compound	symmetry	system	method	softest optical mode frequency at q = 0 (negative if unstable) [cm-1]
SrAgBi	P63mc	using the CaAgBi cell parameters	PET-OMat-S (machine-learned potential)	59.84